Calculations on antisite Si on the Ge sublattice in Ba1 Ge1 O9 Si3 in P-6c2, no. 188 with r2SCAN with HSE06 band edges yield a number of unpaired electrons (q = +1) of 1 and a number of unpaired electrons (q = 0) of 0.00. With r2SCAN with HSE06 band edges, we obtain for Zn vacancy in Mg3ZnO4 in P4/mmm (remark: further charges may be stable) a number of unpaired electrons (q = -1) of 1 and a number of unpaired electrons (q = -2) of 0.00. Calculations on S-site As in Ag4 P2 S7 in C2/c, no. 15 (Wyckoff position 4e at (0, -0.0, 0.25)) with r2SCAN with HSE06 band edges yield a number of unpaired electrons (q = +1) of 0.00, a number of unpaired electrons (q = 0) of 1 and a number of unpaired electrons (q = -1) of 0.00. With r2SCAN with HSE06 band edges, we obtain for a native O interstitial in NASICON-type NaSn2(PO4)3 in R-3c, no. 167 (remark: further charges may be stable) a number of unpaired electrons (q = +1) of 1, a number of unpaired electrons (q = 0) of 0.00 and a number of unpaired electrons (q = -2) of 0.00.